Simulation summary

* Ca3ScTa3N8 in R-3m: r²SCAN mean electron mass 0.30 electron masses
* ILi6O5P in #216, under biaxial strain of +1% in the (001) plane: r²SCAN mean electron mass 0.54 electron masses
* Ba3STe2 in P-3m1: WC mean electron mass 0.31 electron masses
* Ca3Sr5Te8 in #166: r²SCAN+rVV10 mean electron mass 0.39 electron masses
* C22H14O3 in P-1: r²SCAN+rVV10 mean electron mass 11.00 electron masses
* CS14 in #166, 3 GPa: r²SCAN+D3(BJ) (remark: doubtful) mean electron mass 1.25 electron masses
* F8Sn2Zr in #12: r²SCAN+rVV10 mean electron mass 1.30 electron masses
* RbAgF6 in R-3m: optB88-vdW (remark: doubtful) mean electron mass 2.97 electron masses
* Al4Ga2P3Sb3 in #115, under biaxial strain of -3.6% in the (001) plane: r²SCAN mean electron mass 0.28 electron masses
* Cl6InKNa2 in #148: MGGAC mean electron mass 0.95 electron masses
* N10Ta3V3 in #38: GGA-PBEsol mean electron mass 0.48 electron masses
* LaSeTeTl in #187: r²SCAN (remark: doubtful) mean electron mass 1.32 electron masses
* Ca3MgO16Te4 in #5: r²SCAN mean electron mass 0.47 electron masses
* Ne in #229: rVV10 mean electron mass 0.77 electron masses [experiment: Ne (solid, Fm-3m): electron mass 0.5 m_e (from Wannier series of methyl iodide impurity, impurity absorption spectra)]
* Fe2O4Sr in #11: r²SCAN+U mean electron mass 2.60 electron masses
* Ga2Ge2O7 in C2/m: r²SCAN mean electron mass 0.29 electron masses